r²SCAN predicts that NbTiBa₂O₆ (Fm3̄m, #225) has a unit cell volume of 530.8 Å³, a number of formula units Z of 4 and a volume per atom of 13.27 Å³.

PBE+D4 gives CuAu-I ordered GaInAs₂ a unit cell volume of 103.3 Å³, a number of formula units Z of 1 and a volume per atom of 25.83 Å³.

r²SCAN gives Cr₂AlLa₂N₅ (Cmcm, #63) a unit cell volume (40 atoms) of 519.2 Å³ and a volume per atom of 12.98 Å³.

r²SCAN gives Ho₃Ge₂Si₃ (P6̄2c, #190) a unit cell volume of 319.7 Å³ and a number of formula units Z of 2.

LDA gives MoSnSe₄ (P2/m, #10) a unit cell volume (6 atoms) of 133.1 Å³.

r2SCAN+rVV10 gives Zr₄Se₅S₃ (Pm, #6) a unit cell volume of 300.3 Å³, a number of formula units Z of 1 and a volume per atom of 25.03 Å³.

r²SCAN predicts that Ni5Be4Si4 (P-43m) has a unit cell volume (13 atoms) of 145.1 Å³.

MACE-MPA-0 (machine-learned potential) gives SnAg₂Se₃ (Cmc2₁, #36) a unit cell volume (Z = 4) of 690.1 Å³.

PBEsol gives GaInAsP (I2₁2₁2₁, #24) a unit cell volume (16 atoms) of 382.9 Å³ and a volume per atom of 23.93 Å³.

r²SCAN predicts that Ga₂Ru₃MnZr₆O₂ (Imm2, #44) has a unit cell volume (Z = 4) of 875.8 Å³.

MEAM (force field) gives AlFe₃ (P6₃/mmc, #194) a unit cell volume (8 atoms) of 97.10 Å³.

SevenNet-l3i5+D3(BJ) (machine-learned potential) gives AlGaSc₂S₆ (Cm, #8) a unit cell volume (20 atoms) of 395.1 Å³.

GFN1-xTB (tight binding) gives HfSi₄C₅ (P3m1, #156) a unit cell volume of 122.8 Å³, a number of atoms in the cell of 10 and a volume per atom of 12.28 Å³.

r²SCAN gives Y₄CAsSe₂ (P2/m, #10) a unit cell volume (8 atoms) of 179.0 Å³ and a volume per atom of 22.37 Å³.

MACE-MPA-0 (machine-learned potential) predicts that Fe3InSn2 (P6/mmm) (remark: not the ground state) has a unit cell volume of 108.5 Å³ and a number of atoms in the cell of 6.

r²SCAN predicts that Ag₅Pt (P6̄2m, #189) has a unit cell volume (6 atoms) of 101.3 Å³ and a volume per atom of 16.88 Å³.